crystal  space group  case  method  remark  result
SrPTe$_{3}$  #14  Se-for-P substitution, in the growth that favours it most  r2SCAN+rVV10 with HSE06 band edges  further charges may be stable  formation energy E$_{f}$ of the defect with charge +1 for a Fermi level at the top of the valence band 0.92 eV; formation energy E$_{f}$ of the defect with charge 0 for a Fermi level at the top of the valence band 2.09 eV; formation energy E$_{f}$ of the defect with charge -1 for a Fermi level at the top of the valence band 3.13 eV; formation energy E$_{f}$ of the defect with charge -2 for a Fermi level at the top of the valence band 4.93 eV; formation energy E$_{f}$ of the defect with charge -3 for a Fermi level at the top of the valence band 6.63 eV
Mg2HgSe3  Cc  Mg on Hg's site, in the growth that favours it most  r2SCAN+rVV10 with HSE06 band edges  -  formation energy E$_{f}$ of the defect with charge 0 for a Fermi level at the top of the valence band -0.05 eV
ordered Mg$_{0.5}$Cd$_{0.5}$Te  #115  Cd self-interstitial, in the growth that favours it most  r2SCAN+rVV10 with HSE06 band edges  further charges may be stable  formation energy E$_{f}$ of the defect with charge +2 for a Fermi level at the top of the valence band -1.00 eV; formation energy E$_{f}$ of the defect with charge +1 for a Fermi level at the top of the valence band 0.57 eV; formation energy E$_{f}$ of the defect with charge 0 for a Fermi level at the top of the valence band 2.36 eV
Na$_{2}$HgO$_{2}$  #139  Mg-for-Na substitution, in the growth that favours it most  r2SCAN with HSE06 band edges  further charges may be stable  formation energy E$_{f}$ of the defect with charge +1 for a Fermi level at the top of the valence band -0.81 eV
chalcopyrite MgSnAs$_{2}$  -  C-for-As substitution, in the growth that favours it most  r2SCAN+rVV10 with HSE06 band edges  -  formation energy E$_{f}$ of the defect with charge 0 for a Fermi level at the top of the valence band 3.40 eV; formation energy E$_{f}$ of the defect with charge -1 for a Fermi level at the top of the valence band 3.43 eV
cubic SrTiO3  Pm-3m  Pm on Sr's site, in the growth that favours it most  r2SCAN with HSE06 band edges  further charges may be stable; The perfect crystal gains by a distortion that a defect or a carrier set off in another calculation, so it is probably unstable at 0 K, and these numbers are for the undistorted form  formation energy E$_{f}$ of the defect with charge +1 for a Fermi level at the top of the valence band -3.39 eV; formation energy E$_{f}$ of the defect with charge 0 for a Fermi level at the top of the valence band -0.06 eV
Rb$_{2}$Cu$_{2}$TiS$_{4}$  #132  Cu-on-Ti antisite, in the growth that favours it most  r2SCAN with HSE06 band edges  -  formation energy E$_{f}$ of the defect with charge -2 for a Fermi level at the top of the valence band 4.01 eV; formation energy E$_{f}$ of the defect with charge -3 for a Fermi level at the top of the valence band 6.82 eV
LiNbO3-type ZnSnO3  R3c  Cr on Sn's site, in the growth that favours it most  r2SCAN with HSE06 band edges  -  formation energy E$_{f}$ of the defect with charge +2 for a Fermi level at the top of the valence band -1.65 eV; formation energy E$_{f}$ of the defect with charge -1 for a Fermi level at the top of the valence band 3.17 eV
ordered Hg$_{0.25}$Cd$_{0.75}$Te  #121  Cd-on-Hg antisite, in the growth that favours it most  r2SCAN+rVV10 with HSE06 band edges  -  formation energy E$_{f}$ of the defect with charge 0 for a Fermi level at the top of the valence band -0.02 eV
Ca2LaNbO6  R3  La on Ca's site, site 3a at 0 0 0, in the growth that favours it most  r2SCAN with HSE06 band edges  further charges may be stable  formation energy E$_{f}$ of the defect with charge +1 for a Fermi level at the top of the valence band -3.60 eV
inverse spinel Mg$_{2}$SnO$_{4}$  #74  Sn self-interstitial, in the growth that favours it most  r2SCAN with HSE06 band edges  further charges may be stable  formation energy E$_{f}$ of the defect with charge +2 for a Fermi level at the top of the valence band -0.92 eV
CdGa$_{4}$As$_{4}$Se  #160  As vacancy defect, site 3a at 0 0 0.05, in the growth that favours it most  r2SCAN with HSE06 band edges  further charges may be stable  formation energy E$_{f}$ of the defect with charge +3 for a Fermi level at the top of the valence band 1.36 eV; formation energy E$_{f}$ of the defect with charge +2 for a Fermi level at the top of the valence band 1.74 eV; formation energy E$_{f}$ of the defect with charge +1 for a Fermi level at the top of the valence band 1.49 eV; formation energy E$_{f}$ of the defect with charge 0 for a Fermi level at the top of the valence band 2.08 eV; formation energy E$_{f}$ of the defect with charge -1 for a Fermi level at the top of the valence band 2.83 eV; formation energy E$_{f}$ of the defect with charge -2 for a Fermi level at the top of the valence band 4.19 eV
Sc$_{3}$InS$_{6}$  #146  N-for-S substitution, site 9b at 0.0 0.69 0.6, in the growth that favours it most  r2SCAN with HSE06 band edges  further charges may be stable  formation energy E$_{f}$ of the defect with charge +3 for a Fermi level at the top of the valence band 1.60 eV; formation energy E$_{f}$ of the defect with charge +2 for a Fermi level at the top of the valence band 2.02 eV; formation energy E$_{f}$ of the defect with charge +1 for a Fermi level at the top of the valence band 2.30 eV; formation energy E$_{f}$ of the defect with charge -1 for a Fermi level at the top of the valence band 3.22 eV
SiAs$_{4}$Se$_{8}$  #216  Nd-for-As substitution, in the growth that favours it most  r2SCAN+rVV10 with HSE06 band edges  -  formation energy E$_{f}$ of the defect with charge 0 for a Fermi level at the top of the valence band 0.71 eV
BaAs2O6  C2/c  interstitial O, in the growth that favours it most  r2SCAN with HSE06 band edges  -  formation energy E$_{f}$ of the defect with charge +2 for a Fermi level at the top of the valence band 1.16 eV; formation energy E$_{f}$ of the defect with charge +1 for a Fermi level at the top of the valence band 1.72 eV; formation energy E$_{f}$ of the defect with charge 0 for a Fermi level at the top of the valence band 3.26 eV; formation energy E$_{f}$ of the defect with charge -1 for a Fermi level at the top of the valence band 5.62 eV; formation energy E$_{f}$ of the defect with charge -2 for a Fermi level at the top of the valence band 8.10 eV
orthorhombic black P  -  substitutional S, in the growth that favours it most  r2SCAN+rVV10 with HSE06 band edges  -  formation energy E$_{f}$ of the defect with charge +1 for a Fermi level at the top of the valence band 1.38 eV; formation energy E$_{f}$ of the defect with charge 0 for a Fermi level at the top of the valence band 1.39 eV; formation energy E$_{f}$ of the defect with charge -1 for a Fermi level at the top of the valence band 1.79 eV